[SCAN] SnSiO4 [Cmmm]: cell volume V = 117.9 Å³, number of atoms in the cell = 12
[r2SCAN+rVV10] Be4 C3 Hf1 [R3̄m, #166]: cell volume V (hexagonal axes, Z = 3) = 198.0 Å³